crystal; space group; theory; electrons per atom (filled shells, N 2p); band centre from the valence band top (filled shells, N 2p) [eV]
Ba3NpN4; Pmn21; r²SCAN; 4.1; -2.13